Computed values

Crystal, Space group, Functional, Remark, Result
CsCNS, Pbcm, PBEsol, -, unit cell volume 413.0 Å³; number of atoms in the cell 16
barium nonahydridorhenate, Cmcm, r2SCAN, -, unit cell volume 452.8 Å³; number of atoms in the cell 44
NdHI₂, R3m, MACE-MPA-0+D3(BJ) (machine-learned potential), not the ground state, "unit cell volume (hexagonal axes, 12 atoms) 333.5 Å³; volume per atom 27.79 Å³"
Li₃PSSe₃, Cm, HSE06, -, unit cell volume 352.4 Å³; number of formula units Z 2
MgLu₃O, Pm3̄m, r2SCAN, -, unit cell volume (5 atoms) 103.0 Å³
Pd5Mg3, Pbam, PBE, -, unit cell volume (16 atoms) 253.3 Å³
BaNi₂B₂, Cmcm, r2SCAN, -, unit cell volume 322.2 Å³; number of atoms in the cell 20; volume per atom 16.11 Å³
NaInNpS₄, Imma, r2SCAN+rVV10, -, unit cell volume (Z = 4) 705.9 Å³; volume per atom 25.21 Å³
ordered Ti₀.₅Hf₀.₅WN₂, Pmm2, r2SCAN, -, unit cell volume 83.52 Å³; number of atoms in the cell 8
Au₂RuO₆, Ccce, r2SCAN, -, unit cell volume (36 atoms) 500.4 Å³
NbWRu2Rh2, Imm2, HSE06, -, unit cell volume 179.7 Å³; number of formula units Z 2
BaAs₂Nb₂O₉, I4/mmm, r2SCAN+D3(BJ), -, unit cell volume 350.6 Å³; number of atoms in the cell 28
CaZn, Pm3̄m, HSE06, -, unit cell volume 51.26 Å³; number of atoms in the cell 2; volume per atom 25.63 Å³
Pd2Ag2Zn, I4/mmm, r2SCAN, -, unit cell volume 154.7 Å³; number of formula units Z 2
SnOS, P2₁3, PBE, -, unit cell volume 195.8 Å³; number of formula units Z 4; volume per atom 16.32 Å³
Au7Ga, Fm-3m, PBEsol, -, unit cell volume (32 atoms) 541.2 Å³
aluminum monoxycarbide, I4̄2d, PBEsol, -, unit cell volume 179.5 Å³; number of atoms in the cell 16; volume per atom 11.22 Å³
Hf₃Pd₃Bi₂Sb, P6̄, r2SCAN, -, unit cell volume (Z = 1) 184.3 Å³
Sc₁₂Co₅Ga, Immm, r2SCAN, -, unit cell volume 686.2 Å³; number of atoms in the cell 36; volume per atom 19.06 Å³
ThAu2TlAl, P4/nmm, r2SCAN, -, unit cell volume (10 atoms) 222.0 Å³; volume per atom 22.20 Å³
L12 PdPt₃, -, PET-OMAD-S (machine-learned potential), -, unit cell volume (Z = 1) 59.34 Å³; volume per atom 14.83 Å³
SbOCl, C2/m, r2SCAN+D4, -, unit cell volume 263.4 Å³; number of formula units Z 4; volume per atom 21.95 Å³
EuS₃, Aea2, r2SCAN+rVV10, -, unit cell volume 368.3 Å³; number of atoms in the cell 16
Na20CoMo9O40, I-4, r2SCAN+U, -, unit cell volume (140 atoms) 1851 Å³; volume per atom 13.22 Å³
K₃SH, Pm3̄m, r2SCAN, -, unit cell volume (5 atoms) 127.6 Å³; volume per atom 25.52 Å³
ordered Mg₀.₇₅Hg₀.₂₅Te, P4̄3m, PBEsol, -, unit cell volume (8 atoms) 269.0 Å³; volume per atom 33.62 Å³
NaYZn₂F₈, I422, r2SCAN, -, unit cell volume 294.2 Å³; number of atoms in the cell 24
VN, I41md, optPBE-vdW, -, unit cell volume (8 atoms) 69.46 Å³
KAs₂Te, C2/c, r2SCAN+rVV10, -, unit cell volume (64 atoms) 2019 Å³
Zn₈Te₇S, F4̄3m, r2SCAN+rVV10, -, unit cell volume 1724 Å³; number of formula units Z 4; volume per atom 26.94 Å³
TlMn2CrO6, Cmcm, r2SCAN+rVV10, -, unit cell volume (Z = 4) 556.0 Å³
PbSnSbO6, P312, r2SCAN, -, unit cell volume (Z = 1) 122.4 Å³